When inverse trirutile V2WO6 is calculated with DFT-HSE06, the clamped-ion dielectric permittivity ε(∞) is 6.14, the refractive index n is 2.48, the birefringence is 0.018, the reflectivity below the band gap is 0.180 and the electronic polarizability α_e is 14.5 Å³ per formula unit.
We ran DFT-HSE06 on triclinic Fe3(O2)4(PO4)2 (P-1, triclinic) and found that its clamped-ion dielectric permittivity ε(∞) is 2.70, its refractive index n is 1.64, its birefringence is 0.225, its reflectivity below the band gap is 0.059 and its electronic polarizability α_e is 24.7 Å³ per formula unit.